{"formula": "USbS", "sg": "P4/nmm, no. 129", "xc": "DFT-PBEsol", "energy to lift an f electron into the empty bands, in the Hubbard-I limit [eV]": 1.2}
{"formula": "GaN (gallium nitride)", "measured": "thermal conductivity = 1.95 W/(cm K), thermal conductivity = 2 W/(cm K) (single crystal, 1e+18 carriers per cm³, in the basal plane, 298 K, n-type, laser flash), thermal conductivity = 2 W/(cm K), or 200 W/(m K) (single crystal, 1e+18 carriers per cm³, along c, 298 K, n-type, laser flash)", "xc": "DFT-PBEsol", "lowest optical phonon at the zone centre (negative if imaginary) [cm⁻¹]": 136.1, "mean lattice thermal conductivity at 300 K [W/(m K)]": 227.8, "lattice thermal conductivity across the c axis at 300 K [W/(m K)]": 230.6, "lattice thermal conductivity along the c axis at 300 K [W/(m K)]": 222.3, "mean lattice thermal conductivity at 300 K with a single isotope of each element [W/(m K)]": 307.5}